Simulation summary

Task: estimate the r2SCAN result for Ca2Cu4As3P (space group P-4m2, tetragonal).
Answer: electrons per atom (filled shells, Cu 3d) 9.7, band centre from the Fermi level (filled shells, Cu 3d) -3.34 eV, electrons per atom (filled shells, As 4s) 1.7, band centre from the Fermi level (filled shells, As 4s) -11.42 eV, electrons per atom (filled shells, As 4p) 4.3 and band centre from the Fermi level (filled shells, As 4p) -3.61 eV

Task: estimate the r2SCAN result for ZrNiRu2B (space group P4/mmm, tetragonal).
Answer: electrons per atom (filled shells, Zr 4d) 2.8, band centre from the Fermi level (filled shells, Zr 4d) -2.89 eV, electrons per atom (filled shells, Ni 3d) 8.8, band centre from the Fermi level (filled shells, Ni 3d) -2.46 eV, electrons per atom (filled shells, Ru 4d) 7.4 and band centre from the Fermi level (filled shells, Ru 4d) -2.81 eV

Task: estimate the vdW-DF-C09 result for OsB (space group Immm, orthorhombic).
Answer: density of states within about 0.2 eV of the Fermi level 0.227 states/eV per atom and mean Fermi velocity 7.836 10⁵ m/s

Q: What does HSE06 give for Sc4InAl2N7 (space group R-3m, rhombohedral) (4.5 GPa)?
A: The calculated smallest direct gap is 2.752 eV.